Calculated properties

Crystal & Symmetry & Functional & Remark & Result \\
\hline
Mg2GeSe4 & Pnma & MS2 & - & volume of the unit cell 665.6 Å³; number of atoms in the cell 28; volume per atom 23.77 Å³ \\
cubic Ag3NbS4 & I-43m, cubic & DFT-r2SCAN & - & volume of the unit cell (Z = 2) 314.0 Å³ \\
SiGe3C6 & Cm & DFT-PBEsol & - & volume of the unit cell 209.6 Å³; number of formula units Z 2 \\
Sc3CrC4 & Immm & DFT-PBEsol & - & volume of the unit cell (Z = 2) 178.2 Å³ \\
trigonal GaAl5As4Sb2 & P3m1, trigonal & MS0 & - & volume of the unit cell (12 atoms) 303.0 Å³ \\
orthorhombic Pd2Pt4Ge3 & Amm2, orthorhombic & PET-OMAD-S (machine-learned potential) & - & volume of the unit cell 269.1 Å³; number of atoms in the cell 18; volume per atom 14.95 Å³ \\
cubic ZrRuCuAl & F-43m, cubic & DFT (LDA) & - & volume of the unit cell (Z = 4) 234.7 Å³; volume per atom 14.67 Å³ \\
Mg5S4Se & I-4m2 & PET-OMAD-S (machine-learned potential) & - & volume of the unit cell 464.5 Å³; number of formula units Z 2 \\
monoclinic Mg2Ge2P3Bi & C2, monoclinic & DFT-r2SCAN & - & volume of the unit cell (Z = 2) 392.0 Å³ \\
KRb2YI6 & R-3 & PBEsol+D3(BJ)-ATM & doubtful: it relaxed to a cell whose proportions differ from the given one's by over 8% & volume of the unit cell (hexagonal axes) 1301 Å³; number of formula units Z 3 \\
hexagonal NbAuSe2 & P6_3/mmc, hexagonal & DFT-r2SCAN & - & volume of the unit cell 171.3 Å³; number of atoms in the cell 8 \\
hexagonal hafnium disilicide & P6_422, hexagonal & DFT-r2SCAN & - & volume of the unit cell 144.1 Å³; number of atoms in the cell 9; volume per atom 16.01 Å³ \\
triclinic MnAsSe4 & P-1, triclinic & r²SCAN+rVV10 & - & volume of the unit cell 133.4 Å³; number of formula units Z 1; volume per atom 22.23 Å³ \\
wurtzite lithium bromide & - & rSCAN & - & volume of the unit cell 100.8 Å³; number of formula units Z 2; volume per atom 25.20 Å³ \\
hexagonal LiIBr2 & P6_3/mmc, hexagonal & MACE-MPA-0 (machine-learned potential) & - & volume of the unit cell 247.8 Å³; number of formula units Z 2; volume per atom 30.97 Å³ \\
orthorhombic CaY2O4 & Cmcm, orthorhombic & DFT-PBEsol & - & volume of the unit cell (Z = 4) 387.9 Å³ \\
CaNbO3 & Pnma & DFT-r2SCAN & - & volume of the unit cell (Z = 4) 244.6 Å³ \\
orthorhombic Li2AgO2 & Immm, orthorhombic & DFT-r2SCAN & - & volume of the unit cell (10 atoms) 110.9 Å³ \\
orthorhombic In2GaP3 & Cmc2_1, orthorhombic & GFN1-xTB (tight binding) & - & volume of the unit cell (Z = 4) 595.9 Å³ \\
Rb2Cr2Sb2O7 & C2/m & PBE+U & - & volume of the unit cell 538.2 Å³; number of atoms in the cell 26 \\
trigonal Ni3GeSi5 & P3m1, trigonal & DFT-r2SCAN & - & volume of the unit cell (9 atoms) 120.8 Å³; volume per atom 13.42 Å³ \\
monoclinic Sr2NdSbO6 & P2_1/c, monoclinic & DFT-r2SCAN & - & volume of the unit cell (Z = 2) 296.0 Å³ \\
fergusonite lanthanum niobate & C2/c, monoclinic & DFT-r2SCAN & - & volume of the unit cell 335.7 Å³; number of formula units Z 4; volume per atom 13.99 Å³ \\
orthorhombic NdRhIn2 & Cmcm, orthorhombic & r²SCAN+rVV10 & - & volume of the unit cell 355.7 Å³; number of formula units Z 4 \\
monoclinic BeThN2 & P2_1, monoclinic & r²SCANh & - & volume of the unit cell 103.4 Å³; number of formula units Z 2 \\
Mg3Zn3SSe5 & P3m1 & DFT-PBEsol & - & volume of the unit cell 283.7 Å³; number of atoms in the cell 12 \\
tetragonal cesium tetrabromopalladate(II) & P4/mmm, tetragonal & r²SCAN+rVV10 & - & volume of the unit cell 285.0 Å³; number of formula units Z 1; volume per atom 40.71 Å³ \\
orthorhombic sodium metasilicate & Cmc2_1, orthorhombic & optB86b-vdW & - & volume of the unit cell (24 atoms) 311.0 Å³ \\
CdZnS2 & P3m1 & Stillinger-Weber (force field) & - & volume of the unit cell 265.8 Å³; number of formula units Z 3 \\
plattnerite (lead dioxide) & - & r²SCAN+rVV10 & - & volume of the unit cell 83.72 Å³; number of atoms in the cell 6 \\
orthorhombic HfVB2 & Amm2, orthorhombic & DFT-r2SCAN & - & volume of the unit cell 88.00 Å³; number of atoms in the cell 8 \\
C-type gadolinium oxide & - & rigid-ion Morse (force field) & - & volume of the unit cell 1261 Å³; number of formula units Z 16 \\